Calculated properties

formula & symmetry & method & result \\
\hline
tetragonal Mo$_{2}$TaTi & P4mm & AM05 & unit-cell volume (4 atoms) 63.55 Å³; volume per atom 15.89 Å³ \\
Pt & Fm-3m & r2SCAN+D3 & volume of the conventional unit cell (4 atoms) 60.32 Å³ \\
rhombohedral InScN$_{2}$ & R$\bar{3}$m & DFT (PBE) & unit-cell volume (hexagonal axes) 147.3 Å³; number of atoms in the cell 12 \\
trigonal AlGa$_{2}$Sb$_{3}$ & P3m1 & DFT (PBEsol) & volume of the unit cell 175.8 Å³; number of atoms in the cell 6; volume per atom 29.29 Å³ \\